First-principles data

Pt<sub>3</sub>HgTe<sub>2</sub> [R-3m, no. 166]
functional: r2SCAN+rVV10
net moment: 0.00 μB/formula unit

Y6O [Pnma]
functional: r2SCAN meta-GGA
magnetic moment per formula unit: 0.00 μB

Al<sub>3</sub>Cu<sub>2</sub>Ni<sub>2</sub>Si [Pn-3m, no. 224]
functional: r2SCAN meta-GGA
total spin moment per formula unit: 0.00 μB

copper dialuminide (CuAl<sub>2</sub>) [Cmce, no. 64]
functional: r2SCAN+rVV10
magnetic moment per formula unit: 0.00 μB

Sc3TiTa2 [P4mm]
functional: r2SCAN meta-GGA
net magnetic moment: 0.00 μB/formula unit

iron(II) carbodiimide (FeCN<sub>2</sub>) [P-6m2, no. 187]
functional: PBEsol+SOC
net magnetic moment: 0.00 μB/formula unit

Zr3PbN [Cmcm]
functional: r2SCAN meta-GGA
magnetic moment: 0.00 μB per formula unit

Ac<sub>3</sub>Ba<sub>2</sub>As<sub>4</sub> [R-3m, no. 166]
functional: r2SCAN meta-GGA
net moment per formula unit: 0.00 μB

SnBi<sub>2</sub>S<sub>4</sub> [P6<sub>3</sub>mc, no. 186]
functional: r2SCAN+rVV10
total magnetic moment: 0.00 μB/formula unit

PtMnTe4 [P2/m]
functional: r2SCAN+rVV10
remark: not the ground state
magnetic moment: 3.38 μB/formula unit

SnNi<sub>2</sub>ScLu [Pmmn, no. 59]
functional: r2SCAN meta-GGA
net moment per formula unit: 0.00 μB

Cu<sub>5</sub>AgEu [Pnma, no. 62]
functional: PBE+U
total magnetic moment: 0.00 μB/formula unit

Ta<sub>2</sub>Lu<sub>4</sub>O<sub>11</sub> [Cm, no. 8]
functional: DFT (PBE)
total magnetic moment: 0.00 μB/formula unit

Ca2La2Cu3O8 [I4/mmm]
functional: r2SCAN+U
magnetic moment per formula unit: 0.00 μB

Eu2O2Se [P-3m1]
functional: PBEsol+SOC
total magnetic moment per formula unit: 11.94 μB

GaHf<sub>4</sub>C<sub>2</sub> [Cmcm, no. 63]
functional: r2SCAN meta-GGA
magnetic moment: 0.00 μB per formula unit